Calculated properties

1. Pt3Ni2 in C2/m, on the lattice of Rh3Ni2: PBEsol+DMFT calculated band gap 0.0 eV
2. bismuth copper sulfide Bi₃CuS₅ in #12: r²SCAN b-axis electron effective mass 0.18 m₀, electron effective mass m* along a direction tilted 16° from the reciprocal axis a* 0.60 m₀, electron effective mass at 16° from the c axis 0.92 m₀
3. LaGeSi in I41md: r²SCAN compression modulus 74 GPa
4. R-3m RbLaO2(0001) on Fm-3m ZrO2(111): r2SCAN+rVV10 interfacial work of separation 0.275 J/m^2, shortest interfacial contact distance 3.30 Å, interface dipole -1.65 eV
5. tungsten phosphide W₃P in #121: r2SCAN+DMFT at 600 K with a fixed double counting, paramagnetic calculated paramagnetic-phase band gap from dynamical mean-field theory 0.0 eV, m*/m_band (DMFT) 1.08, coefficient of the T-linear electronic heat capacity per formula unit in DMFT 5.6 mJ/(mol K²), largest instantaneous local magnetic moment along one axis from DMFT 1.71 μB, maximum persistent local moment μ_loc (one Cartesian component, paramagnetic DMFT) 0.08 μB [experimental value: W3P (I-4): band gap 0 eV (a metal, no gap)]
6. potassium plutonium chloride K₂PuCl₆ in #12: r2SCAN+U net magnetization 0.4 Bohr magnetons per atom
7. CsKSe₆At₂ in #146: GGA-PBEsol me* 0.52 m₀
8. Ni3Au in I4/mmm: HSE calculated band gap 0.0 eV